First-principles data

formula & symmetry & case & functional & remark & surface energy [J m⁻²] \\
\hline
β-NaGaO$_2$ & - & (0 1 1) surface & r²SCAN+rVV10 & - & 1.37 \\
nevskite (BiSe) & P-3m1 & (0001) surface & r²SCAN+rVV10 & - & 0.15 \\
NiCuSb2 & P-3m1 & (10-10) surface, 10.5 Å film & DFT (LDA) & - & 0.93 \\
Sc$_3$SiTe$_2$ & C2/m, #12 & (1 0 -1) surface & DFT-r2SCAN & - & 0.57 \\
La$_8$Sc$_7$AlO$_{24}$ & P-1, #2 & (0 2 -3) surface & DFT-r2SCAN & - & 1.23 \\
AgSe & Pa-3, #205 & (2 1 1) surface & DFT-r2SCAN & - & 0.38 \\
V$_8$Au & I4/mmm, #139 & (1 1 0) surface, 18.8 Å thick film & DFT-HSE06 & doubtful: it includes the strain energy of another functional's geometry & 3.27 \\
RuIr2Zn9 & P63/mmc & (10-10) surface & DFT-r2SCAN & - & 1.15 \\
MnFe$_3$ & Fm-3m, #225 & (3 3 1) surface & DFT-r2SCAN & - & 2.19 \\
L21 Co$_2$TiSn & - & (1 1 0) surface, Co$_2$TiSn termination above Co$_2$TiSn & DFT-r2SCAN & - & 2.01 \\
Dy & P6$_3$/mmc, #194 & (10-15) surface & r²SCAN+rVV10 & - & 1.23 \\
Hf$_3$Ag & Pm-3m, #221 & (1 0 0) surface & DFT-r2SCAN & - & 1.82 \\
Ga$_5$PAs$_3$Sb & R3m, #160 & (11-20) surface, 6.1 Å thick film & GAM & doubtful: it includes the strain energy of another functional's geometry & 0.45 \\
YAsSe & Pnma, #62 & (0 1 0) surface, 9.6 Å thick film & PET-OMAD-S+D3(BJ) (machine-learned potential) & - & 1.68 \\
La2SnS5 & Pbam & (221) surface & DFT-r2SCAN & - & 0.58 \\
Mg$_2$BN$_2$Br & C2/c, #15 & (1 1 -1) surface & DFT-r2SCAN & - & 0.64 \\
Mg$_2$PtPd$_3$ & Cmmm, #65 & (0 1 0) surface, 18.2 Å thick film & PET-OMAD-S (machine-learned potential) & - & 1.36 \\
Bi$_3$Te$_2$Se$_2$ & C2/m, #12 & (0 0 1) surface, 14.8 Å thick film & DFT-PBEsol & - & 0.20 \\
VCu$_3$O$_6$ & Cmc2$_1$, #36 & (1 0 0) surface, 7.9 Å thick film & DFT-HSE06 & - & 0.61 \\
W3Si4 & I4/mmm & (110) surface & DFT-r2SCAN & - & 2.39 \\
TiRu$_6$Si$_5$ & Cmmm, #65 & (0 1 0) surface, 6.2 Å thick film & DFT-HSE06 & doubtful: it includes the strain energy of another functional's geometry & 2.00 \\
antifluorite Rb$_2$O & - & (1 1 0) surface & DFT-r2SCAN & - & 0.28 \\
C49 HfGe$_2$ & - & (1 1 0) surface, 11.0 Å thick film & DFT-HSE06 & doubtful: it includes the strain energy of another functional's geometry & 1.62 \\
Cu$_2$BeSiTe$_4$ & Pc, #7 & (0 1 0) surface & r²SCAN+rVV10 & - & 0.41 \\
wurtzite InN & P6$_3$mc, #186 & (10-10) surface, InN termination above InN & DFT-r2SCAN & - & 1.45 \\
Er3CoSi3 & C2/m & (010) surface, ending in Er3CoSi3 over Er3CoSi3 & DFT-r2SCAN & - & 1.81 \\
YbGaAlSe$_2$S$_2$ & P4, #75 & (1 2 0) surface & DFT-r2SCAN & perhaps lowered by a distortion & 0.66 \\
ScCd2Sn & P4/mmm & (112) surface & r²SCAN+rVV10 & - & 1.09 \\
Y$_3$InN$_2$ & P6$_3$/mmc, #194 & (10-11) surface & DFT-r2SCAN & - & 1.25 \\
Ca3ScAlSiS8 & P21/c & (20-1) surface & DFT-r2SCAN & - & 0.48 \\
Th$_3$Au & Cmcm, #63 & (0 1 0) surface & r²SCAN+rVV10 & - & 1.25 \\
ε-Bi$_2$O$_3$ & - & (1 0 0) surface, Bi termination above O & DFT-r2SCAN & - & 0.21 \\